With r2SCAN+SOC, we obtain for MoAgCu2 (space group Pmm2) a cell volume V of 56.49 Å³ and a number of atoms in the cell of 4.

Calculations on YB2C (space group Pbam, orthorhombic) with r²SCAN yield a cell volume V (16 atoms) of 172.1 Å³ and a volume per atom of 10.76 Å³.

With r2SCAN+rVV10, we obtain for umangite (Cu3Se2) a cell volume V of 170.6 Å³ and a number of atoms in the cell of 10.

Calculations on Mg2SiGeO6 (space group C2/m, monoclinic) with vdW-DF-C09 yield a cell volume V of 176.7 Å³ and a number of formula units Z of 2.

Calculations on Cd4SbAsCl2 (space group I-4, tetragonal) with r²SCAN yield a cell volume V of 497.8 Å³ and a number of atoms in the cell of 16.

Calculations on TaW2Mo5 (space group I4/mmm, tetragonal) with GGA-PBEsol yield a cell volume V of 250.1 Å³, a number of atoms in the cell of 16 and a volume per atom of 15.63 Å³.

With r²SCAN, we obtain for Sc6O5N (space group P4/mmm, tetragonal) a cell volume V (Z = 1) of 132.5 Å³.

Calculations on IrNiSi2 (space group Pmn21, orthorhombic) with PET-OMat-S (machine-learned potential) yield a cell volume V of 108.3 Å³ and a number of formula units Z of 2.

Calculations on BaYFe3O7 (space group Cmm2, orthorhombic) with PBE+U yield a cell volume V (48 atoms) of 733.0 Å³.

Calculations on Ti4NiZn (space group P4/mmm, tetragonal) with vdW-DF3-opt2 yield a cell volume V (Z = 1) of 90.34 Å³.

With GGA-PBE, we obtain for Ga2AlAs3 (space group Imm2, orthorhombic) a cell volume V (12 atoms) of 284.2 Å³ and a volume per atom of 23.68 Å³.

Calculations on Ti3Ta (space group Imm2, orthorhombic) with PET-OMAD-S (machine-learned potential) (remark: doubtful: it relaxed to a cell whose proportions differ from the given one's by over 8%) yield a cell volume V of 136.0 Å³, a number of formula units Z of 2 and a volume per atom of 17.00 Å³.

With r²SCAN, we obtain for BeMnO2 (space group Pna21, orthorhombic) a cell volume V (Z = 4) of 150.6 Å³ and a volume per atom of 9.410 Å³.

Calculations on lithium rhenate(VII) (space group P3121, trigonal) with r²SCAN yield a cell volume V of 305.3 Å³ and a number of atoms in the cell of 18.

With r²SCAN, we obtain for BeNa2SnS4 (space group I-4) a cell volume V of 359.7 Å³ and a number of formula units Z of 2.

With r²SCAN, we obtain for MoNi3Ge4 (space group Pm, monoclinic) a cell volume V (8 atoms) of 113.4 Å³ and a volume per atom of 14.18 Å³.

With SevenNet-0 (machine-learned potential), we obtain for Ni5B2 (space group Cmmm, orthorhombic) a cell volume V (14 atoms) of 129.7 Å³ and a volume per atom of 9.268 Å³.

Calculations on InGaTe (space group P3m1, trigonal) with r2SCAN+rVV10 yield a cell volume V (Z = 1) of 80.37 Å³ and a volume per atom of 26.79 Å³.

With r²SCAN, we obtain for Cs2BeAlTiO4(AsO4) (space group Pc, monoclinic) a cell volume V (Z = 2) of 468.7 Å³ and a volume per atom of 16.74 Å³.

With r2SCAN+rVV10, we obtain for defect stannite zinc selenogallate a cell volume V of 329.9 Å³ and a number of atoms in the cell of 14.

Calculations on Sr2CrHfO6 (space group I4/m, tetragonal) with r2SCAN+U yield a cell volume V of 247.6 Å³, a number of formula units Z of 2 and a volume per atom of 12.38 Å³.

Calculations on FeGa2P3O12 (space group C2) with PBE+U yield a cell volume V (Z = 2) of 504.4 Å³.

With r²SCAN, we obtain for Ba3Te2O9 (space group P63/mmc, hexagonal) a cell volume V (28 atoms) of 430.1 Å³.

Calculations on Ge2SbAsF10 (space group P1, triclinic) with vdW-DF3-opt2 yield a cell volume V (14 atoms) of 222.5 Å³.

With r2SCAN+rVV10, we obtain for Li2YBiTe4 (space group P2/m, monoclinic) a cell volume V of 231.4 Å³, a number of atoms in the cell of 8 and a volume per atom of 28.93 Å³.

With r2SCAN+rVV10, we obtain for CsK2P (space group Fm-3m, cubic) a cell volume V (16 atoms) of 520.8 Å³ and a volume per atom of 32.55 Å³.

Calculations on Tl4As2S5 (space group Cm, monoclinic) with r2SCAN+rVV10 yield a cell volume V (Z = 2) of 592.9 Å³.

With LDA, we obtain for CoPd3 (space group P4/nmm, tetragonal) a cell volume V (8 atoms) of 105.6 Å³.

With GGA-PBEsol, we obtain for triiron aluminide (space group P63/mmc, hexagonal) a cell volume V (Z = 2) of 92.92 Å³ and a volume per atom of 11.62 Å³.

Calculations on Ti3C2Ta (space group P63/mmc) with r²SCAN yield a cell volume V of 155.5 Å³ and a number of formula units Z of 2.

Calculations on Al2NP (space group P3m1, trigonal) with r2SCAN+rVV10 yield a cell volume V of 59.66 Å³ and a number of formula units Z of 1.

With PET-MAD-S 1.6 (machine-learned potential), we obtain for In5PBiSb3 (space group R3m, rhombohedral) a cell volume V (hexagonal axes) of 1009 Å³ and a number of atoms in the cell of 30.